Compound; Space group; Method; Formation energy [eV/atom]
ZnHSe; C2/m; r2SCAN+rVV10; -0.45
hexagonal KPd2In3; P6/mmm, no. 191; r2SCAN+rVV10; -0.38